Computed values

r2SCAN+rVV10 run on C1 Mg2 Sc6 in Fm-3m finished: cell volume V (Z = 4) = 784.8 Å³
LDA run on B19 VPt in Pmma finished: cell volume V = 53.93 Å³, number of formula units Z = 2
r²SCAN run on Sc2TaCo5B2 in P4/mbm finished: cell volume V (20 atoms) = 234.8 Å³
HSE06 run on Cd1 Te1 in Pbca finished: cell volume V (Z = 8) = 596.3 Å³